Computed values

Formula  Symmetry  Method  Bulk modulus B [GPa]
Zr5GaSn2  I4/mcm  PET-OMat-S (machine-learned potential)  106
Mg7MoSn8Sb16  P-4  r2SCAN+rVV10  43
In5O12Y3  Ia-3d  DFT-r2SCAN  141
AuSr  Cmcm  DFT-r2SCAN  43